With r2SCAN, we obtain for kappa-phase Hf$_{9}$V$_{4}$S a shortest V–V bond length of 2.63 Å, a nearest-neighbour bond length d(Hf–S) of 2.64 Å and a nearest-neighbour bond length d(Hf–V) of 2.84 Å. With r2SCAN, we obtain for K$_{2}$TlTaO$_{4}$ (No. 42) a nearest-neighbour bond length d(Ta–O) of 1.85 Å, a nearest-neighbour bond length d(Tl–O) of 2.61 Å and a nearest-neighbour bond length d(K–O) of 2.62 Å. With r2SCAN, we obtain for MgPd$_{2}$Sb (No. 194) a nearest-neighbour bond length d(Mg–Pd) of 2.68 Å and a nearest-neighbour bond length d(Pd–Sb) of 2.73 Å. With r2SCAN+rVV10, we obtain for Cs$_{2}$Tl$_{3}$Cl$_{5}$ (No. 12) a nearest-neighbour bond length d(Tl–Cl) of 3.07 Å and a nearest-neighbour bond length d(Cs–Cl) of 3.47 Å. With r2SCAN, we obtain for Ca2LaBiO6 (R-3) a nearest-neighbour bond length d(Bi–O) of 2.11 Å, a nearest-neighbour bond length d(Ca–O) of 2.32 Å and a nearest-neighbour bond length d(La–O) of 2.40 Å. Calculations on K$_{4}$InBr$_{4}$Cl (No. 87) with r2SCAN+rVV10 yield a nearest-neighbour bond length d(K–Cl) of 3.15 Å, a nearest-neighbour bond length d(K–Br) of 3.24 Å and a nearest-neighbour bond length d(In–Cl) of 3.25 Å. With r2SCAN, we obtain for Zr$_{2}$V$_{6}$Sb$_{9}$ (No. 129) a nearest-neighbour bond length d(V–Sb) of 2.72 Å and a nearest-neighbour bond length d(Zr–Sb) of 2.96 Å. Calculations on Na$_{3}$VOS$_{3}$ (No. 62) with r2SCAN yield a nearest-neighbour bond length d(V–O) of 1.66 Å, a nearest-neighbour bond length d(V–S) of 2.17 Å and a nearest-neighbour bond length d(Na–O) of 2.30 Å. With r2SCAN+U, we obtain for Ag$_{3}$FeO$_{4}$ (No. 121) a nearest-neighbour bond length d(Fe–O) of 1.83 Å and a nearest-neighbour bond length d(Ag–O) of 2.23 Å. Calculations on PrTi$_{2}$Al$_{20}$ (No. 227) with r2SCAN yield a nearest-neighbour bond length d(Ti–Al) of 2.59 Å, a shortest Al–Al bond length of 2.72 Å and a nearest-neighbour bond length d(Pr–Al) of 3.17 Å. With r2SCAN, we obtain for CaY$_{2}$Mg$_{5}$ (No. 139) a nearest-neighbour bond length d(Ca–Mg) of 3.24 Å, a shortest Mg–Mg bond length of 3.24 Å and a nearest-neighbour bond length d(Y–Mg) of 3.24 Å. Calculations on ScMgGe$_{2}$ (No. 123) with r2SCAN yield a nearest-neighbour bond length d(Mg–Ge) of 2.92 Å and a nearest-neighbour bond length d(Sc–Ge) of 2.92 Å. Calculations on CuBr2 (C2/m) with r2SCAN+rVV10 yield a nearest-neighbour bond length d(Cu–Br) of 2.42 Å. Calculations on BaSi$_{2}$As$_{2}$ (No. 105) with r2SCAN+rVV10 yield a nearest-neighbour bond length d(Si–As) of 2.35 Å and a nearest-neighbour bond length d(Ba–As) of 3.36 Å. Calculations on YPd12In3 (P4/mmm) with r2SCAN yield a nearest-neighbour bond length d(Pd–In) of 2.81 Å, a shortest Pd–Pd bond length of 2.81 Å and a nearest-neighbour bond length d(Y–Pd) of 2.85 Å. Calculations on Y$_{2}$ReC$_{2}$ (No. 62) with r2SCAN yield a nearest-neighbour bond length d(Re–C) of 1.91 Å and a nearest-neighbour bond length d(Y–C) of 2.50 Å. With r2SCAN, we obtain for Hf$_{2}$MnSi$_{2}$ (No. 12) a nearest-neighbour bond length d(Mn–Si) of 2.32 Å, a shortest Si–Si bond length of 2.37 Å and a nearest-neighbour bond length d(Hf–Si) of 2.68 Å. Calculations on KInZrF6 (P-31c) with r2SCAN yield a nearest-neighbour bond length d(Zr–F) of 2.02 Å, a nearest-neighbour bond length d(K–F) of 2.69 Å and a nearest-neighbour bond length d(In–F) of 2.75 Å. With r2SCAN, we obtain for ZrNi$_{3}$P$_{2}$ (No. 12) a nearest-neighbour bond length d(Ni–P) of 2.14 Å, a nearest-neighbour bond length d(Zr–P) of 2.74 Å and a nearest-neighbour bond length d(Zr–Ni) of 2.75 Å. Calculations on RbSi (P-43n) with r2SCAN yield a shortest Si–Si bond length of 2.41 Å and a nearest-neighbour bond length d(Rb–Si) of 3.46 Å. Calculations on Ge$_{2}$O$_{3}$ (No. 148) with r2SCAN+rVV10 yield a nearest-neighbour bond length d(Ge–O) of 1.88 Å. Calculations on Na3YSc2Te6 (C2/m) with r2SCAN+rVV10 yield a nearest-neighbour bond length d(Sc–Te) of 2.95 Å, a nearest-neighbour bond length d(Y–Te) of 3.06 Å and a nearest-neighbour bond length d(Na–Te) of 3.13 Å. With r2SCAN+U, we obtain for Ra2YbMoO6 (R-3m) a nearest-neighbour bond length d(Mo–O) of 1.98 Å, a nearest-neighbour bond length d(Yb–O) of 2.25 Å and a nearest-neighbour bond length d(Ra–O) of 2.97 Å. With r2SCAN, we obtain for Sr$_{6}$AgGa (No. 139) a nearest-neighbour bond length d(Sr–Ag) of 3.37 Å, a nearest-neighbour bond length d(Sr–Ga) of 3.37 Å and a shortest Sr–Sr bond length of 3.71 Å. Calculations on BiV$_{5}$O$_{10}$ (No. 1) with r2SCAN+U yield a nearest-neighbour bond length d(V–O) of 1.76 Å and a nearest-neighbour bond length d(Bi–O) of 2.32 Å. Calculations on MgCo5MnO12 (P1) with r2SCAN+U+rVV10 yield a nearest-neighbour bond length d(Co–O) of 1.83 Å, a nearest-neighbour bond length d(Mn–O) of 1.86 Å and a nearest-neighbour bond length d(Mg–O) of 2.09 Å. Calculations on AuSnTe (No. 29) with r2SCAN+rVV10 yield a nearest-neighbour bond length d(Au–Sn) of 2.75 Å and a nearest-neighbour bond length d(Au–Te) of 2.84 Å. Calculations on BiZrGe2O8 (I-4m2) with r2SCAN yield a nearest-neighbour bond length d(Ge–O) of 1.75 Å, a nearest-neighbour bond length d(Zr–O) of 2.15 Å and a nearest-neighbour bond length d(Bi–O) of 2.23 Å. Calculations on LiCuP$_{3}$O$_{9}$ (No. 19) with r2SCAN+U yield a nearest-neighbour bond length d(P–O) of 1.48 Å, a nearest-neighbour bond length d(Cu–O) of 1.96 Å and a nearest-neighbour bond length d(Li–O) of 2.07 Å. With r2SCAN, we obtain for La$_{3}$Pd$_{3}$Au$_{2}$ (No. 189) a shortest Pd–Pd bond length of 2.87 Å, a nearest-neighbour bond length d(Pd–Au) of 2.90 Å and a nearest-neighbour bond length d(La–Pd) of 2.99 Å. With r2SCAN+rVV10, we obtain for BaSrZn$_{2}$ (No. 160) a shortest Zn–Zn bond length of 2.63 Å, a nearest-neighbour bond length d(Sr–Zn) of 3.28 Å and a nearest-neighbour bond length d(Ba–Zn) of 3.41 Å. Calculations on BiIrF$_{8}$ (No. 11) with r2SCAN+rVV10 yield a nearest-neighbour bond length d(Ir–F) of 1.85 Å and a nearest-neighbour bond length d(Bi–F) of 2.19 Å.